DFT results

Formula, Space group, Functional, Result
Zr2FeZn intermetallic, P4/mmm, r2SCAN, unit-cell volume 70.68 Å³; number of formula units Z 1
Ti4CO5, C2/m, r2SCAN, conventional cell volume 216.8 Å³; number of atoms in the cell 20
cesium yttrium copper selenide Cs5Y6CuSe12, P2_1/m, r2SCAN+rVV10, cell volume 1458 Å³; number of atoms in the cell 48; volume per atom 30.38 Å³
sodium strontium europium fluoride Na2SrEuF8, I-4m2, r2SCAN, conventional cell volume 337.9 Å³; number of atoms in the cell 24; volume per atom 14.08 Å³
magnesium zinc oxide MgZn4O5, Immm, HSE06, unit cell volume (20 atoms) 193.4 Å³
Ga2PAs, Pmn2_1, GFN1-xTB (tight binding), unit cell volume (8 atoms) 185.7 Å³
CaTa2Ni4 intermetallic, C2/m, r2SCAN, unit cell volume 2604 Å³; number of atoms in the cell 154
IrCu3 intermetallic, Pm-3m, HSE06, unit cell volume (4 atoms) 49.73 Å³; volume per atom 12.43 Å³